Computed values

[r2SCANh] Ca4LaO(BO3)3 in Cm: elastic constant C33 = 163 GPa, elastic constant C44 = 34.0 GPa, elastic constant C66 = 49.9 GPa
[DFT (PBEsol)] Ga₂CuTi₂Zr in I4/mmm: elastic constant C33 = 185.4 GPa, elastic constant C44 = 91.94 GPa, Poisson's ratio (Hill average) = 0.301, longitudinal speed of sound in a polycrystal = 5.465 km/s, transverse speed of sound in a polycrystal = 2.916 km/s, elastic Debye temperature = 388.0 K
[BLYP] filled skutterudite Fe₄CeP₁₂: elastic constant C33 = 290 GPa, elastic constant C44 = 113 GPa, elastic constant C66 = 113 GPa
[DFT (PBE)] TbN in Fm-3m: elastic constant C33 = 326 GPa, elastic constant C44 = 118 GPa, elastic constant C66 = 118 GPa